Computed values

Task: estimate the r2SCAN with spin–orbit coupling result for PbSe2 [I4/mcm] (remark: The undoped crystal's own electrons and holes change the coefficient by 10 μV/K or more up to 10²⁰ per cm³ at 300 K, up to 10²⁰ at 600 K and up to 10²⁰ at 900 K, and the second set's often at heavier doping and lower temperature too. Those values, of which some even have their sign reversed, hang on the overlap, and on giving electrons and holes the same relaxation time. r2SCAN can close a real gap. HSE06 gives these bands no gap).
Answer: undoped conductivity over relaxation time (a, 300 K) 8.0 ×10¹⁸ per Ω m s, undoped conductivity over relaxation time (a, 600 K) 12 ×10¹⁸ per Ω m s, undoped conductivity over relaxation time (a, 900 K) 18 ×10¹⁸ per Ω m s, undoped conductivity over relaxation time (c, 300 K) 7.5 ×10¹⁸ per Ω m s, undoped conductivity over relaxation time (c, 600 K) 9.3 ×10¹⁸ per Ω m s and undoped conductivity over relaxation time (c, 900 K) 12 ×10¹⁸ per Ω m s